[r2SCAN meta-GGA] rhombohedral Ba3ZnO4 (R-3c, rhombohedral): density ρ = 6.03 g/cm^3, ΔE vs. competing phases = 27 meV per atom, atomisation energy per atom = 4.87 eV per atom
[r²SCAN shifted to the HSE06 gap] rhombohedral Li4Y3ScS8 (R-3m, rhombohedral): n_o(589 nm) = 2.52, n (E ∥ c, λ = 589 nm) = 2.39